DFT results

With r2SCAN, we obtain for Na2CePaS4 (space group P2/m, No. 10) a ħω_p of 0.94 eV, an RMS Fermi velocity of 1.75 ×10⁵ m/s, a ρ0 × λ of 103 ×10⁻¹⁶ Ω m², a lowest Drude plasma frequency of 0.74 eV, a highest plasma frequency ωp in any direction of 1.08 eV and a ρλ along the most favorable axis of 82.5 ×10⁻¹⁶ Ω m².
With r2SCAN+rVV10, we obtain for Bi2OSe2 (space group Cmc21, No. 36) a rigidity modulus of 20.9 GPa, a tensile modulus of 54.5 GPa, a Poisson's ratio σ of 0.30, a ρ of 8.03 g/cm^3, a bulk modulus B of 45.4 GPa and an elastic anisotropy (universal index) of 1.4.
Calculations on Y2Pd5Au (space group Pbam, No. 55) with r2SCAN yield an electric field gradient Vzz at Y of 0.23 ×10²¹ V/m² and a η of the EFG at Y of 0.26.
With r2SCAN, we obtain for Mo with I in solid solution (600 K) a ΔG_seg (bulk → GB) of -1.698 eV, a most negative segregation energy of -2.300 eV and a ΔV per solute atom of 4.682 Å³.
With r2SCAN, we obtain for Zr2RuRh (space group Fm-3m, No. 225) an electron-phonon coupling strength λ of 0.680 and an electron MFP at 300 K of 3.871 nm.
With r2SCAN-L, we obtain for ReGaSi (space group P4/nmm, No. 129) an average electron effective mass of 0.57 m_0.
With LDA, we obtain for the (001) surface of ZrBi (space group P213) (5.8 Å film) a density of states N(E) averaged over approximately EF ± 0.4 eV of 0.663 states/eV per atom.
With r2SCAN+rVV10, we obtain for TbErCl6 (space group C2, No. 5) (remark: 4f levels left out) an energy above the ground-state hull of 31 meV per atom and a ρ of 3.78 g/cm^3.
With HSE06 + spin-orbit coupling, we obtain for InSe3 (space group P1, No. 1) an electrical conductivity per relaxation time σ/τ of the undoped material at 900 K of 0.0019 ×10¹⁸ per Ω m s.
With r2SCAN, we obtain for K3Ho(PO4)2 (space group P21/m, No. 11) (T = 300 K) a lattice thermal conductivity along the a axis of 1.0 W/(m·K), a lattice thermal conductivity along the b axis of 1.7 W/(m·K) and a lattice thermal conductivity κl in the c direction of 1.5 W/(m·K).
With r2SCAN, we obtain for P on the shared Ge/Si sublattice at the interface of NiSi0.5Ge0.5(010) with Si0.5Ge0.5(001) (2D concentration of 0.81×10¹⁴ atoms per cm²) (remark: the reference site may not be converged; an idealized interface; this method failed its lab check) a segregation energy from bulk Si0.5Ge0.5 of -0.99 eV and a segregation energy from bulk NiSi0.5Ge0.5 of -0.35 eV.
Calculations on NaPd3Si2 (space group Imm2, No. 44) with HSE06 + spin-orbit coupling yield an undoped c-axis Seebeck coefficient at 300 K of -1 μV K⁻¹, an undoped c-axis Seebeck coefficient at 600 K of 2 μV K⁻¹ and an undoped c-axis Seebeck coefficient at 900 K of 7 μV K⁻¹.
Calculations on Sc4MnPt5 (space group P4/mmm, No. 123) with r2SCAN + spin-orbit coupling yield a MAE/V of -1.46 MJ/m³, a magnetocrystalline anisotropy (MCA) of -1.6 meV per magnetic atom and a spin magnetization μ₀M of 0.32 T.
Calculations on a neutral vacant O site in h-YInO3 (O-rich growth conditions) with r2SCAN yield a defect formation energy of 3.91 eV.
With MS1, we obtain for Mn2GaBi3 (space group P-4m2, No. 115) a density of states N(E) averaged over approximately EF ± 0.2 eV of 0.563 states/eV per atom, a degree of spin polarisation around EF of -35.45 % and a largest atomic spin magnetic moment of 3.985 Bohr magnetons.
With DSH, we obtain for K3Na3Sb2AsH3 (space group R3, No. 146) a calculated energy gap of 2.05 eV.